Crystal  Space group  Method  Result
monoclinic Ca$_{3}$MgAg$_{3}$  C2/m  r2SCAN  Ag 4d orbital occupancy per atom 9.9; E$_{F}$-referenced center of mass of the occupied Ag 4d partial DOS -5.16 eV
BaEuI2F2  P4mm  r2SCAN+rVV10  Ba 5p orbital occupancy per atom 6.0; occupied Ba 5p band centre relative to the VBM -14.32 eV; Eu 5d orbital occupancy per atom 0.8; occupied Eu 5d band centre relative to the VBM -5.49 eV; Eu 4f orbital occupancy per atom 7.0; occupied Eu 4f band centre relative to the VBM -0.08 eV
La3AgAu2  P4/mmm  r2SCAN  Au 5d orbital occupancy per atom 9.5; E$_{F}$-referenced center of mass of the occupied Au 5d partial DOS -4.87 eV
triclinic C$_{15}$H$_{11}$NO$_{3}$S  P$\bar{1}$  r2SCAN+rVV10  N 2p orbital occupancy per atom 3.4; occupied N 2p band centre relative to the VBM -5.67 eV; S 3p orbital occupancy per atom 3.8; occupied S 3p band centre relative to the VBM -2.55 eV
CsNaPdSb2  Cmcm  r2SCAN+rVV10  Cs 5p orbital occupancy per atom 6.0; occupied Cs 5p band centre relative to the VBM -9.24 eV; Pd 4d orbital occupancy per atom 9.4; occupied Pd 4d band centre relative to the VBM -2.48 eV; Sb 5s orbital occupancy per atom 1.7; occupied Sb 5s band centre relative to the VBM -8.88 eV
BaRu2In9  P6/mmm  r2SCAN  In 5p orbital occupancy per atom 2.0; E$_{F}$-referenced center of mass of the occupied In 5p partial DOS -3.01 eV
cubic Tl$_{3}$NbSe$_{4}$  I$\bar{4}$3m  r2SCAN+rVV10  Tl 6s orbital occupancy per atom 1.9; occupied Tl 6s band centre relative to the VBM -4.01 eV; Tl 6p orbital occupancy per atom 1.0; Nb 4d orbital occupancy per atom 3.9; Se 4p orbital occupancy per atom 4.4; occupied Se 4p band centre relative to the VBM -1.65 eV
monoclinic AgHfGeO$_{5}$  C2/c  r2SCAN  Ag 4d orbital occupancy per atom 9.4; occupied Ag 4d band centre relative to the VBM -2.73 eV; Hf 5d orbital occupancy per atom 1.7; occupied Hf 5d band centre relative to the VBM -3.55 eV; Ge 4s orbital occupancy per atom 0.5; occupied Ge 4s band centre relative to the VBM -7.38 eV
triclinic C$_{19}$H$_{16}$FeOS  P1  r2SCAN+rVV10  O 2p orbital occupancy per atom 4.1; occupied O 2p band centre relative to the VBM -5.41 eV; S 3p orbital occupancy per atom 3.8; occupied S 3p band centre relative to the VBM -4.30 eV
cubic Ba$_{4}$MgSn$_{3}$O$_{12}$  Im$\bar{3}$m  r2SCAN  O 2p orbital occupancy per atom 5.2; E$_{F}$-referenced center of mass of the occupied O 2p partial DOS -1.62 eV
tetragonal La$_{5}$Si$_{3}$N  I4/mcm  r2SCAN  N 2p orbital occupancy per atom 3.8; E$_{F}$-referenced center of mass of the occupied N 2p partial DOS -3.18 eV
tetragonal La$_{3}$Ge$_{6}$N$_{11}$  P4bm  r2SCAN  La 5d orbital occupancy per atom 1.3; occupied La 5d band centre relative to the VBM -2.16 eV; La 4f orbital occupancy per atom 0.2; occupied La 4f band centre relative to the VBM -1.41 eV; Ge 4s orbital occupancy per atom 0.8; occupied Ge 4s band centre relative to the VBM -9.65 eV
orthorhombic Ba$_{2}$Sn$_{2}$Bi  Cmmm  r2SCAN+rVV10  Ba 5p orbital occupancy per atom 6.0; E$_{F}$-referenced center of mass of the occupied Ba 5p partial DOS -14.03 eV; Sn 5s orbital occupancy per atom 1.6; E$_{F}$-referenced center of mass of the occupied Sn 5s partial DOS -7.30 eV; Sn 5p orbital occupancy per atom 3.2; Bi 6s orbital occupancy per atom 1.9
CaCuGa2Al  I-4m2  r2SCAN  Al 3p orbital occupancy per atom 2.3; E$_{F}$-referenced center of mass of the occupied Al 3p partial DOS -3.53 eV
tetragonal CuInGa$_{5}$  P4/mmm  r2SCAN  Ga 4s orbital occupancy per atom 1.3; E$_{F}$-referenced center of mass of the occupied Ga 4s partial DOS -5.57 eV; Ga 4p orbital occupancy per atom 1.9; E$_{F}$-referenced center of mass of the occupied Ga 4p partial DOS -3.92 eV
TlMgPS4  P21/m  r2SCAN  Tl 6s orbital occupancy per atom 1.9; occupied Tl 6s band centre relative to the VBM -4.03 eV; Tl 6p orbital occupancy per atom 0.8; P 3p orbital occupancy per atom 2.8; S 3p orbital occupancy per atom 4.7; occupied S 3p band centre relative to the VBM -2.26 eV
BiInIrO6  P-31c  r2SCAN  Bi 6s orbital occupancy per atom 1.8; E$_{F}$-referenced center of mass of the occupied Bi 6s partial DOS -8.82 eV; Bi 6p orbital occupancy per atom 1.2; E$_{F}$-referenced center of mass of the occupied Bi 6p partial DOS -4.51 eV; In 5s orbital occupancy per atom 0.5; E$_{F}$-referenced center of mass of the occupied In 5s partial DOS -5.49 eV
monoclinic ordered Sr$_{0.25}$Ca$_{0.75}$VO$_{3}$  Pm  r2SCAN+U  V 3d orbital occupancy per atom 3.0; occupied V 3d band centre relative to the VBM -3.75 eV; O 2p orbital occupancy per atom 5.1; occupied O 2p band centre relative to the VBM -3.67 eV
triclinic Hg$_{2}$Tl$_{6}$Te$_{3}$  P$\bar{1}$  r2SCAN+rVV10  Hg 5d orbital occupancy per atom 9.9; E$_{F}$-referenced center of mass of the occupied Hg 5d partial DOS -7.41 eV; Tl 6s orbital occupancy per atom 1.8; E$_{F}$-referenced center of mass of the occupied Tl 6s partial DOS -5.85 eV; Tl 6p orbital occupancy per atom 1.3; Te 5s orbital occupancy per atom 1.8
orthorhombic NbWPd$_{6}$  Pmm2  r2SCAN  Nb 4d orbital occupancy per atom 4.0; E$_{F}$-referenced center of mass of the occupied Nb 4d partial DOS -3.08 eV; W 5d orbital occupancy per atom 4.7; E$_{F}$-referenced center of mass of the occupied W 5d partial DOS -3.01 eV; Pd 4d orbital occupancy per atom 9.2; E$_{F}$-referenced center of mass of the occupied Pd 4d partial DOS -3.61 eV
monoclinic LaAu$_{2}$Sn$_{3}$  C2/m  r2SCAN  Sn 5s orbital occupancy per atom 1.5; E$_{F}$-referenced center of mass of the occupied Sn 5s partial DOS -7.38 eV; Sn 5p orbital occupancy per atom 2.6; E$_{F}$-referenced center of mass of the occupied Sn 5p partial DOS -3.14 eV
tetragonal Fe$_{5}$Co$_{4}$  I4/mmm  r2SCAN  Fe 3d orbital occupancy per atom 6.7; E$_{F}$-referenced center of mass of the occupied Fe 3d partial DOS -3.03 eV; Co 3d orbital occupancy per atom 7.7; E$_{F}$-referenced center of mass of the occupied Co 3d partial DOS -2.99 eV
monoclinic HgInS  C2/m  r2SCAN+rVV10  Hg 5d orbital occupancy per atom 10; occupied Hg 5d band centre relative to the VBM -5.93 eV; In 5s orbital occupancy per atom 1.1; occupied In 5s band centre relative to the VBM -5.89 eV; In 5p orbital occupancy per atom 1.7; S 3p orbital occupancy per atom 4.7
Ta5GaAlSn  Fmmm  r2SCAN  Ta 5d orbital occupancy per atom 4.1; E$_{F}$-referenced center of mass of the occupied Ta 5d partial DOS -2.17 eV; Ga 4s orbital occupancy per atom 1.1; E$_{F}$-referenced center of mass of the occupied Ga 4s partial DOS -7.35 eV; Ga 4p orbital occupancy per atom 2.5; E$_{F}$-referenced center of mass of the occupied Ga 4p partial DOS -3.09 eV
cubic ScMgZnAl  F$\bar{4}$3m  r2SCAN  Sc 3d orbital occupancy per atom 2.3; E$_{F}$-referenced center of mass of the occupied Sc 3d partial DOS -2.10 eV; Zn 3d orbital occupancy per atom 10; E$_{F}$-referenced center of mass of the occupied Zn 3d partial DOS -7.78 eV; Al 3p orbital occupancy per atom 3.2; E$_{F}$-referenced center of mass of the occupied Al 3p partial DOS -2.83 eV
orthorhombic La$_{2}$Pd$_{5}$Zn$_{3}$  Ibam  r2SCAN  Zn 3d orbital occupancy per atom 10; E$_{F}$-referenced center of mass of the occupied Zn 3d partial DOS -7.41 eV
orthorhombic Na$_{2}$TlAsS$_{4}$  Pmn2$_{1}$  r2SCAN+rVV10  Tl 6s orbital occupancy per atom 1.9; occupied Tl 6s band centre relative to the VBM -3.93 eV; Tl 6p orbital occupancy per atom 1.0; As 4s orbital occupancy per atom 1.4; occupied As 4s band centre relative to the VBM -12.74 eV; As 4p orbital occupancy per atom 2.7
cubic ScPdZnGa  F$\bar{4}$3m  r2SCAN  Sc 3d orbital occupancy per atom 2.2; E$_{F}$-referenced center of mass of the occupied Sc 3d partial DOS -2.35 eV; Pd 4d orbital occupancy per atom 9.3; E$_{F}$-referenced center of mass of the occupied Pd 4d partial DOS -3.56 eV; Zn 3d orbital occupancy per atom 9.9; E$_{F}$-referenced center of mass of the occupied Zn 3d partial DOS -7.76 eV
hexagonal TiTa$_{2}$AlC$_{2}$  P6$_{3}$/mmc  r2SCAN  C 2p orbital occupancy per atom 3.3; E$_{F}$-referenced center of mass of the occupied C 2p partial DOS -4.36 eV
cubic Fr$_{2}$TlEuF$_{6}$  Fm$\bar{3}$m  r2SCAN  Tl 6s orbital occupancy per atom 1.8; occupied Tl 6s band centre relative to the VBM -2.42 eV; Tl 6p orbital occupancy per atom 0.5; occupied Tl 6p band centre relative to the VBM -4.03 eV; Eu 5d orbital occupancy per atom 1.1; occupied Eu 5d band centre relative to the VBM -3.75 eV
Tl3US4  #65  r2SCAN+rVV10  Tl 6s orbital occupancy per atom 1.9; occupied Tl 6s band centre relative to the VBM -4.56 eV; Tl 6p orbital occupancy per atom 0.9; U 6d orbital occupancy per atom 2.6; U 5f orbital occupancy per atom 2.8; occupied U 5f band centre relative to the VBM -1.27 eV
SrMnF5  C2/c  r2SCAN+U  Mn 3d orbital occupancy per atom 4.7; occupied Mn 3d band centre relative to the VBM -3.46 eV; F 2p orbital occupancy per atom 5.7; occupied F 2p band centre relative to the VBM -3.46 eV